First-principles data

Within r2SCAN meta-GGA, Mg5RuZn6 (Cmmm) is found to have an ε2 at 0.5 eV excluding the intraband (Drude) term of 73, an ε2 at 0.75 eV excluding the intraband (Drude) term of 56, an ε2 at 1 eV excluding the intraband (Drude) term of 40, an ε2 at 1.25 eV excluding the intraband (Drude) term of 35, an ε2 at 1.5 eV excluding the intraband (Drude) term of 40 and an ε2 at 2 eV excluding the intraband (Drude) term of 29.